First-principles data

crystal & space group & system & functional & remark & γ [mJ/(mol K²)] \\
\hline
L21 SnNiRh$_{2}$ (110) & - & d$_{slab}$ = 8.6 Å & PBEsol+DMFT & - & 32.620 \\
ZnPt$_{3}$V$_{2}$ & P4/mmm, #123 & uniaxially strained by -0.75% along [001] & PBEsol+DMFT & - & 11.856 \\
Rh$_{3}$Sb & P6$_{3}$/mmc, #194 & - & PBEsol+DMFT & - & 8.560 \\
V$_{2}$CdO$_{4}$ & Cmcm, #63 & - & PBEsol+DMFT & not the ground state & 39.431 \\
MoTa$_{5}$ (10$\bar{1}$0) & P$\bar{3}$m1, #164 & d$_{slab}$ = 8.0 Å & PBEsol+DMFT & - & 19.884 \\
Al$_{3}$Rh$_{4}$Ti & P4/mmm, #123 & - & PBEsol+DMFT & - & 11.272 \\
Sn2NbTe6 & C2/m & - & PBEsol+DMFT & - & 12.186 \\
K2TiRuO6 & Fm-3m & - & PBEsol+DMFT & - & 20.84 \\
BiIn$_{5}$Ag$_{2}$Ni$_{2}$ & P3m1, #156 & - & PBEsol+DMFT & - & 13.79 \\
Al$_{5}$Ni$_{2}$Nb & I4/mmm, #139 & - & PBEsol+DMFT & - & 5.136 \\
ZrRu7 & Fm-3m & - & PBEsol+DMFT & - & 25.920 \\
AuNiTe & F$\bar{4}$3m, #216 & at the lattice parameters of NiCuTe & PBEsol+DMFT & - & 3.273 \\